First-principles data

formula, space group, system, theory, remark, result
monoclinic Cs5BiMo4O16, C2/c, "oxygen monovacancy (V(O)), 8f position, fractional coordinates 0.0, 0.08, 0.58, synthesis conditions most favouring the defect", r2SCAN with HSE06 band edges, further charges may be stable, formation energy for EF in the middle of the band gap 0.54 eV
monoclinic KAu(IO3)4, C2, -, r²SCAN, -, ΔE(VB1–VB2) 0.05 eV